tetragonal SrInSn<sub>2</sub> in P4/mmm, #123
functional: r²SCAN
energy width of the hyperbolic regime: 0.00 eV
chroma C*: 2
lightness in CIE L*a*b* colour space: 90
red–green coordinate a*: 1
b* component in CIE L*a*b* color space: -1
minimum ħω_p over polarizations: 6.85 eV

monoclinic niobium trisulfide (NbS<sub>3</sub>) in P2<sub>1</sub>/m, #11
functional: r²SCAN
energy width of the hyperbolic regime: 1.36 eV
chroma C*: 13
lightness in CIE L*a*b* colour space: 68
red–green coordinate a*: -1
b* component in CIE L*a*b* color space: 13
minimum ħω_p over polarizations: 1.64 eV